Compound, Space group, Functional, Computed min. direct gap [eV]
LiNiAsO4, Imma, r2SCAN+U, 3.44
NbO2I, Pnma, HSE06 hybrid DFT, 1.98